DFT results

According to DFT-r2SCAN, Mo3RuIrPt [Amm2, orthorhombic] (at 16 GPa) has a maximum first-shell Pt–neighbour separation r_max of 2.789 angstrom and a volume change of -4.614 %.